DFT results

In experiments on NbS2 (phase not stated), the bulk modulus is 57 GPa. r²SCAN+rVV10 predicts that niobium disulfide (NbS₂) (P6₃mc, hexagonal) has a log moment slope with log volume of 0.89 and a hydrostatic bulk modulus of 37.3 GPa. HSE06, on the structure from r²SCAN+U+rVV10, of the electrons alone, at long wavelengths predicts that AlCu₂O₃ (Pmmn, orthorhombic) has a refractive index of 2.643 and a birefringence of 0.510. DFT (r2SCAN) predicts that AuCIrSr₂ (P4/mmm, tetragonal) has a states at the Fermi level per eV per atom of its element (Sr 4d) of 0.38, a states at the Fermi level per eV per atom of its element (Ir 5d) of 0.30, a states at the Fermi level per eV per atom of its element (Au 5d) of 0.025 and a states at the Fermi level per eV per atom of its element (C 2p) of 0.24. r²SCAN+rVV10 predicts that BaAu₂O₄(112)/silver metasilicate (001) has a work of separation of 2.03 J/m², a shortest distance across of 2.07 Å and an interface dipole of 0.369 eV.